- YPdSn in #189: PBEsol + SOC λ_e-ph 0.21, proportion of the total e-ph coupling strength λ carried by the three lowest-lying branches 32 %, superconducting T_c 0.00 K, anisotropic superconducting transition temperature 0.00 K, phonon-enhanced Sommerfeld coefficient 3.1 mJ/(K² mol of formula units), electronic density of states N(E_F) for both spin directions 0.36 per eV per atom
- Ni5Ge3 in #15: GGA-PBEsol λ_e-ph 0.36, proportion of the total e-ph coupling strength λ carried by the three lowest-lying branches 23 %, superconducting T_c 0.00 K, anisotropic superconducting transition temperature 0.13 K, phonon-enhanced Sommerfeld coefficient 16 mJ/(K² mol of formula units), electronic density of states N(E_F) for both spin directions 0.62 per eV per atom
- Y3Ni2Ge3 in #63: r²SCAN λ_e-ph 0.28, proportion of the total e-ph coupling strength λ carried by the three lowest-lying branches 10 %, superconducting T_c 0.00 K, anisotropic superconducting transition temperature 0.00 K, phonon-enhanced Sommerfeld coefficient 7.2 mJ/(K² mol of formula units), electronic density of states N(E_F) for both spin directions 0.30 per eV per atom